DFT (r2SCAN) predicts that Cu3Se3Sr [R-3, #148] has a Re εr at 633 nm wavelength of 4.9 and an imaginary permittivity ε″ at 633 nm of 1.1.

DFT (r2SCAN) gives Pt3Zn2 [P4/mmm] a Re εr at 633 nm wavelength of -7.4 and an imaginary permittivity ε″ at 633 nm of 17.